CuNbI₆ (Amm2)
functional: r2SCAN+rVV10
mass per unit volume: 5.28 g/cm^3
energy relative to competing phases: 33 meV atom⁻¹
E_coh: 2.87 eV per atom